Computed values

ZrAl3 on a 3C-SiC(001) substrate was studied in r2SCAN with HSE06 band edges (remark: this method failed its lab check), where its electron barrier equals 0.47 eV and its hole barrier equals 1.75 eV.

Within r2SCAN+rVV10, CrSbTe3 (Pnma) is found to have a mean Bader basin volume (Cr) of 12.5 Å³, a mean Bader basin volume (Sb) of 27.6 Å³ and a mean Bader basin volume (Te) of 35.4 Å³.

Na2O4SrZn2 (C2/m) was studied in r2SCAN shifted to the HSE06 gap, where its refractive index at long wavelengths equals 1.77, its electronic permittivity equals 3.15, its refractive index at 589 nm equals 1.82, its birefringence at long wavelengths equals 0.125, its birefringence at 589 nm equals 0.133 and its Abbe number equals 22.

Within r2SCAN meta-GGA, Ba2Pd4AgSn3 (P-4m2) is found to have an interband ε2 (3 eV) of 7.3 and an interband ε2 (5 eV) of 5.5.

Within r2SCAN meta-GGA, the 3d core orbital of silver in Ag3PSe4 (Pmn2_1) (reference: silver, in space group 225) is found to have a binding energy from the valence band top of 367.78 eV, a binding energy shift of -0.52 eV, an initial state part of the shift of -1.29 eV and a screening part of the shift of 0.77 eV.

Ni6SbY12 (Im-3) was studied in r2SCAN meta-GGA, where its field gradient Vzz (Y) equals -4.99 ×10²¹ V/m², its field gradient's asymmetry (Y) equals 0.42, its field gradient Vzz (Ni) equals 6.49 ×10²¹ V/m², its field gradient's asymmetry (Ni) equals 0.95, its quadrupole coupling size (Ni) equals 25.4 MHz and its highest NQR line (Ni) equals 14.5 MHz.

LaRu4P12 (Im-3) was studied in vdW-DF3-opt2, where its formation energy equals -0.73 eV per atom.

C18H16 (P2_1/c) was studied in r2SCAN+rVV10, where its formation energy equals -0.01 eV per atom.

Within r2SCAN meta-GGA, BaPd (P6_3/mmc) is found to have a states at the Fermi level of 0.23 per eV per atom.

AlFr2NaP2 (Ibam) was studied in r2SCAN+rVV10 shifted to the HSE06 gap, where its calculated onset above band gap equals 0.30 eV, its onset of direct absorption at 10 per μm equals 2.60 eV, its direct absorption at 589 nm equals 0.00 per μm and its efficiency of an ideal solar cell 0.5 μm thick by direct absorption equals 15.3 %.

Within r2SCAN+rVV10 with HSE06 band edges, a Zr_La center in AuBaLaS2Se (Cmcm) (under the most favorable growth conditions for the defect) (remark: further charges may be stable) is found to have a formation energy with Fermi level at valence band top (charge +1) of 0.11 eV, a formation energy with Fermi level at valence band top (charge 0) of 1.87 eV and a formation energy with Fermi level at valence band top (charge -1) of 4.55 eV.

Ba2Au3Ga (Fmmm) was studied in r2SCAN meta-GGA, where its permittivity at 633 nm (ε1) equals -5.9 and its permittivity at 633 nm (ε2) equals 13.

La2Mn3O9Sr (P-3c1) was studied in r2SCAN+U, where its electrons per atom (filled shells, O 2p) equals 5.0 and its band centre from the Fermi level (filled shells, O 2p) equals -3.81 eV.

Within r2SCAN meta-GGA, BiCa2NbO6 (Cmc2_1) is found to have a field gradient Vzz (Ca) of -3.47 ×10²¹ V/m², a field gradient's asymmetry (Ca) of 0.76, a quadrupole coupling size (Ca) of 3.42 MHz, a highest NQR line (Ca) of 0.687 MHz, a field gradient Vzz (Bi) of -25.3 ×10²¹ V/m² and a field gradient's asymmetry (Bi) of 0.40.

a BiIn2P(102) slab (I-42d) was studied in r2SCAN+rVV10, where its surface energy equals 0.58 J/m².

Within WC, Ag2GaO4Sb (P-3m1) (remark: doubtful: the gap is so narrow that the bands may be crossed or inverted) is found to have a calculated band gap of 0.07 eV.

Mo3NbS2Se6 (P3m1) was studied in rVV10, where its volume equals 21.0 Å³ per atom.

a MnO2Sr(010) slab (Pna2_1) was studied in r2SCAN meta-GGA, where its surface energy equals 0.81 J/m².

Within r2SCANh, Pb4La4Ti7O24 (P-43m) is found to have a calculated least direct gap of 3.11 eV and a density of 7.20 g/cm³.

Within PET-OMat-S (machine-learned potential), AuPd2Zr (I4/mmm) (at a pressure of 5 GPa) is found to have a volume of 16.6 Å³ per atom.

PbSe5Sr4 (I4/m) was studied in SevenNet-l3i5 (machine-learned potential), where its volume equals 31.1 Å³ per atom.

Cl9Fe2Rb3 (P-3m1) was studied in r2SCAN+U+rVV10, where its nearest neighbours (Fe–Cl) equals 2.28 Å and its nearest neighbours (Rb–Cl) equals 3.44 Å.

Within r2SCAN+SOC, n-type carriers in AgCaF6Sc (P4_2nm) is found to have a Seebeck coefficient at 300 K (doping 1e+18 per cm³) of -443 μV/K, a Seebeck coefficient at 300 K (doping 1e+19 per cm³) of -249 μV/K and a Seebeck coefficient at 300 K (doping 1e+20 per cm³) of -90 μV/K.

Within r2SCAN+U, Cl2CoCu3H6O6 (P2_1) is found to have a hole mass (at 7° from the normal to the ab plane) of 7.5 m_e, a hole mass (along b) of 8.9 m_e and a hole mass (at 7° from a) of 22 m_e.